[r2SCAN+rVV10] Y(OH)F2·H2O (Pbcm): volume of the conventional unit cell (Z = 8) = 617.0 Å³, volume per atom = 9.640 Å³
[SevenNet-l3i5+D3(BJ) (machine-learned potential)] rhombohedral barium titanium oxide: cell volume V (hexagonal axes) = 197.1 Å³, number of formula units Z = 3
[DFT-r2SCAN] ScHf2Ti3N6 (C2/m): unit-cell volume (24 atoms) = 252.0 Å³, volume per atom = 10.50 Å³
[HSEsol] CsAlTeS (C2): unit-cell volume = 581.3 Å³, number of atoms in the cell = 16
[DFT-PBEsol] VIr (Pm-3m): unit cell volume = 27.47 Å³, number of formula units Z = 1
[DFT-r2SCAN] 6R-CaGe2 (R-3m): conventional cell volume (hexagonal axes) = 421.6 Å³, number of formula units Z = 6
[PBEsol+SOC] LuAuSn (F-43m): volume of the conventional unit cell = 280.7 Å³, number of formula units Z = 4
[PET-MAD-S 1.6 (machine-learned potential)] LiBaSb (P4/nmm): unit-cell volume = 185.5 Å³, number of atoms in the cell = 6, volume per atom = 30.91 Å³